Computed values

NbRu₃Ta₂ in Pmma, No. 51 by DFT-r2SCAN => spin polarisation of the current, negative for the minority spin 0.00 %, lowest plasma frequency of any direction 2.60 eV, highest plasma frequency of any direction 5.05 eV, resistivity times mean free path 13.1 10⁻¹⁶ Ω m², resistivity times mean free path, along the best axis 9.8 10⁻¹⁶ Ω m², resistivity times mean free path, along the worst axis 33.3 10⁻¹⁶ Ω m²